DFT results

compound  space group  theory  remark  magnetic moment [μB per formula unit]
CoFe2Mn3  P2/m  HSE06  -  0.00
NiSc2Tc  P4/mmm  r2SCAN  the magnetic order is undecided  0.31
Ti2Au2C  P-3m1  r2SCAN  -  0.00
FeNi3  P4/mmm  r2SCAN  not the ground state  0.66
Sb3VZr5  P6_3/mcm  PBE  -  0.00
CrPd4Au3  I4/mmm  r2SCAN  another spin order may be lower  3.73
Al2IrMo  P4/nmm  PBE  -  0.00
B2LiRh2  Fddd  r2SCAN  -  0.00
U3O8  Cmmm  r2SCAN  other calculations of this phase find no net moment  2.00
FrSe2Yb  R-3m  r2SCAN+rVV10  -  0.00
GeVZr  I4/mmm  r2SCAN+rVV10  -  0.00
MgOPSm  R-3m  HSE06  another spin order may be lower  5.0
Ge3NiTm  Cmmm  r2SCAN+rVV10  4f moments left out  0.00
Co4MoNb  F-43m  r2SCAN  another spin order may be lower  7.65
Mg2S2SeZn  Cmc2_1  HSE06+D3  -  0.00
N5V3Zr2  R-3m  LDA  -  0.00
KInS2  R-3m  r2SCAN+rVV10  -  0.00
CoNiF2Br2  Pm  LDA+U  another spin order may be lower  5.00
B4CuO10Y2  P2_1/c  r2SCAN  -  1.00
AgAuS  P2_1/m  r2SCAN  -  0.00
Al2Na2O9Ti3  P-3m1  r2SCAN  -  2.00
Bi3Li4  Immm  LDA  -  0.00
β-Cu2V2O7  C2/c  HSE06  not the ground state  2.00
R-phase BFO  -  r2SCAN+U  -  0.00
Al4Cu8La  I4/mmm  r2SCAN  -  0.00
FHoS  P4/nmm  r2SCAN  other calculations of this phase find no net moment  4.00
SbSc5  Cmmm  r2SCAN  -  3.45
CdMgS2  P-4m2  HSE06  -  0.00
InKSe  Pmn2_1  r2SCAN+rVV10  -  0.00
AsS2  P-3m1  rev-vdW-DF2  -  0.00
Ag6Cd3S3Sb4Se9  R3  r2SCANh  -  0.00
CsErSe4  P4/nbm  HSE06+D3(BJ)-ATM  not the ground state  3.0